First-principles data

Compound	Space group	Theory	net spin moment [μB/atom]
Zr2FeZn3	R-3m	r2SCAN	0.09
Ca1 Co3 O12 V4	P1	r2SCAN+U	0.00
Ba6 Br3 Rh1 Se2	C2/m	r2SCAN+rVV10	0.14
Ca1 Mg2 Pd1	Cmcm	r2SCAN	0.00
Ba5 Ga1 I4	I4/m	r2SCAN+rVV10	0.00
KReCl6	R-3	r2SCAN+D3(BJ)-ATM	0.25
Nb3 Ta3 Te8	P-6	optB88-vdW	0.00
Cd1 Mo1 Np1 O6	P4₂nm	r2SCAN	0.00
Ti2 V2 Zn1	I4/mmm	r2SCAN	0.00
BiScO4	P2/c	HSE06	0.00
Al1 Cu1 La2 O6	P2₁/c	r2SCAN+U	0.00
Co1 Fe2 Pd9	P4/mmm	r2SCAN	1.00